Computed values

compound	symmetry	theory	result
Ba3CrN3	P63/m	r2SCAN	plasma frequency ωp 1.27 eV; Fermi velocity vF (rms) 3.44 ×10⁵ m/s; interconnect figure of merit ρλ 111 ×10⁻¹⁶ Ω m²; minimum plasma frequency 0.35 eV; largest principal value of ωp 2.14 eV; ρλ along the most favorable axis 39.1 ×10⁻¹⁶ Ω m²
La2ScS3	P-3m1	r2SCAN	plasma frequency ωp 5.07 eV; Fermi velocity vF (rms) 6.43 ×10⁵ m/s; interconnect figure of merit ρλ 13.2 ×10⁻¹⁶ Ω m²; minimum plasma frequency 4.77 eV; largest principal value of ωp 5.62 eV; ρλ along the most favorable axis 11.3 ×10⁻¹⁶ Ω m²
TiPtSi	Pnma	r2SCAN	plasma frequency ωp 1.10 eV; Fermi velocity vF (rms) 2.28 ×10⁵ m/s; interconnect figure of merit ρλ 97.7 ×10⁻¹⁶ Ω m²; minimum plasma frequency 0.92 eV; largest principal value of ωp 1.24 eV; ρλ along the most favorable axis 78.7 ×10⁻¹⁶ Ω m²
NbMo5	C2/m	r2SCAN	plasma frequency ωp 7.63 eV; Fermi velocity vF (rms) 8.43 ×10⁵ m/s; interconnect figure of merit ρλ 7.50 ×10⁻¹⁶ Ω m²; minimum plasma frequency 7.42 eV; largest principal value of ωp 7.80 eV; ρλ along the most favorable axis 7.37 ×10⁻¹⁶ Ω m²
SrCa3Ru2O8	Iba2	r2SCAN	plasma frequency ωp 2.47 eV; Fermi velocity vF (rms) 4.02 ×10⁵ m/s; interconnect figure of merit ρλ 33.8 ×10⁻¹⁶ Ω m²; minimum plasma frequency 0.30 eV; largest principal value of ωp 3.02 eV; ρλ along the most favorable axis 22.7 ×10⁻¹⁶ Ω m²
ScUSe3	Cmcm	r2SCAN	plasma frequency ωp 0.47 eV; Fermi velocity vF (rms) 1.52 ×10⁵ m/s; interconnect figure of merit ρλ 390 ×10⁻¹⁶ Ω m²; minimum plasma frequency 0.25 eV; largest principal value of ωp 0.70 eV; ρλ along the most favorable axis 173 ×10⁻¹⁶ Ω m²
Sc3Zn3N	Fd-3m	r2SCAN	plasma frequency ωp 1.63 eV; Fermi velocity vF (rms) 2.00 ×10⁵ m/s; interconnect figure of merit ρλ 40.9 ×10⁻¹⁶ Ω m²
LaYRu	P21/c	r2SCAN	plasma frequency ωp 1.60 eV; Fermi velocity vF (rms) 2.43 ×10⁵ m/s; interconnect figure of merit ρλ 50.7 ×10⁻¹⁶ Ω m²; minimum plasma frequency 1.40 eV; largest principal value of ωp 1.87 eV; ρλ along the most favorable axis 37.3 ×10⁻¹⁶ Ω m²
Sc4RhBi	P21/m	r2SCAN	plasma frequency ωp 1.63 eV; Fermi velocity vF (rms) 1.88 ×10⁵ m/s; interconnect figure of merit ρλ 37.8 ×10⁻¹⁶ Ω m²; minimum plasma frequency 1.46 eV; largest principal value of ωp 1.81 eV; ρλ along the most favorable axis 32.5 ×10⁻¹⁶ Ω m²
Hf3VSe8	R-3m	r2SCAN+rVV10	plasma frequency ωp 1.40 eV; Fermi velocity vF (rms) 2.78 ×10⁵ m/s; interconnect figure of merit ρλ 76.3 ×10⁻¹⁶ Ω m²; minimum plasma frequency 0.34 eV; largest principal value of ωp 1.70 eV; ρλ along the most favorable axis 52.3 ×10⁻¹⁶ Ω m²
Sc4Pd15In	P4/mmm	r2SCAN	plasma frequency ωp 3.83 eV; Fermi velocity vF (rms) 3.75 ×10⁵ m/s; interconnect figure of merit ρλ 14.6 ×10⁻¹⁶ Ω m²; minimum plasma frequency 2.87 eV; largest principal value of ωp 4.23 eV; ρλ along the most favorable axis 12.4 ×10⁻¹⁶ Ω m²
Y2CrAlC	P4/mmm	r2SCAN	plasma frequency ωp 2.36 eV; Fermi velocity vF (rms) 3.62 ×10⁵ m/s; interconnect figure of merit ρλ 34.3 ×10⁻¹⁶ Ω m²; minimum plasma frequency 1.95 eV; largest principal value of ωp 3.03 eV; ρλ along the most favorable axis 22.2 ×10⁻¹⁶ Ω m²